Simulation summary

Within r²SCAN, fergusonite LuNbO4 (space group C2/c) is found to have a unit cell volume of 284.6 Å³ and a number of atoms in the cell of 24.
PtMg2 (space group Fm-3m) was studied in rSCAN, where its volume of the unit cell equals 242.6 Å³ and its number of formula units Z equals 4.
T2-MgAl2C2 was studied in r²SCAN, where its unit cell volume (Z = 1) equals 57.00 Å³.
Within r²SCAN, SrHg2CdF8 (space group I-4m2) is found to have a cell volume of 345.4 Å³, a number of formula units Z of 2 and a volume per atom of 14.39 Å³.
Within r²SCAN, MgHg2Te3 (space group Cmc2_1) is found to have a cell volume V of 838.7 Å³ and a number of formula units Z of 4.
Within GGA-PBEsol, HfSnO4 (space group P-4m2) is found to have a conventional cell volume (Z = 1) of 67.24 Å³.
Within GGA-PBEsol, TiVN (space group P3m1) is found to have a cell volume V of 33.25 Å³ and a number of formula units Z of 1.
Zr2SnPtS8 (space group C2/m) was studied in r²SCAN, where its unit cell volume (Z = 2) equals 547.9 Å³.
PtPd2 (space group I4/mmm) was studied in r²SCAN, where its unit cell volume equals 90.40 Å³, its number of formula units Z equals 2 and its volume per atom equals 15.07 Å³.
Within MACE-MPA-0+D3(BJ) (machine-learned potential), In3GaSe4 (space group P3m1) is found to have a conventional cell volume of 231.6 Å³ and a number of formula units Z of 1.
Within HSE, chalcopyrite CuGaS2 is found to have a cell volume (16 atoms) of 302.6 Å³.
Within GGA-PBEsol, Pt4GaSi (space group P4/mmm) is found to have a volume of the conventional unit cell of 93.97 Å³ and a number of atoms in the cell of 6.